According to r²SCAN+rVV10, BaYCuTe3(001) (space group #63) (outermost layer a half-occupied layer of BaCuTe, subsurface Te) has a surface energy of 0.62 J/m2. According to PBEsol, Zr2IrCo (space group R-3m) has a volume of 16.7 Å³/atom. At the HSE06 level, Fr2KAmCl6 (space group #225) shows a computed least direct gap of 3.19 eV. According to r2SCAN, YMg2Ti3S8 (space group #166) has a mean Bader charge (Y) of 2.03 e, a mean Bader charge (Mg) of 1.68 e, a mean Bader charge (Ti) of 1.75 e and a mean Bader charge (S) of -1.33 e. According to r²SCAN+rVV10, a random mixed crystal of Au0.067Ga0.933Sb (space group #216) has a mean nearest neighbour distances (Ga–Sb) of 2.64 Å and a mean nearest neighbour distances (Au–Sb) of 2.65 Å. According to r²SCAN+rVV10, PtBi3 (space group #11) has a reflectance (450 nm) of 58 %, a reflectance (550 nm) of 62 %, a reflectance (633 nm) of 65 % and a reflectance (650 nm) of 66 %. At the PBEsol level, PtPdSi (space group #129) shows a volume of 14.3 Å³/atom. At the r²SCAN shifted to the HSE06 gap level, PtSiSb (space group #14) shows a computed onset above band gap of 0.46 eV, an onset of direct absorption at 10 per μm of 1.13 eV, a direct absorption at 589 nm of 39 per μm and an efficiency of an ideal solar cell 0.5 μm thick by direct absorption of 5.5 %. At the r²SCAN+rVV10 with HSE06 band edges level, I on Te's site in LaGaTe2 (space group P21/m) (site 2e at 0.7 0.25 0.42, in the growth that favours it most) shows a formation energy with Fermi level at valence band top (charge +1) of -0.28 eV and a formation energy with Fermi level at valence band top (charge 0) of 1.23 eV. At the r2SCAN level, Y2CO (space group #15) shows a colour CIELAB (L*) of 59, a colour CIELAB (a*) of 1, a colour CIELAB (b*) of 2 and a colour CIELAB (C*) of 2. At the r2SCAN level, recoil-free γ-ray resonance absorption by osmium-189 in Tb12Os5C15 (space group #189) shows a mean isomer shift against a source of ¹⁸⁹Ir of -1.33 mm/s. According to r²SCAN with spin–orbit coupling, ZnAlAsS (space group #160) has a undoped conductivity over relaxation time (a, 900 K) of 9e-05 ×10¹⁸ per Ω m s and a undoped conductivity over relaxation time (c, 900 K) of 6.7e-05 ×10¹⁸ per Ω m s.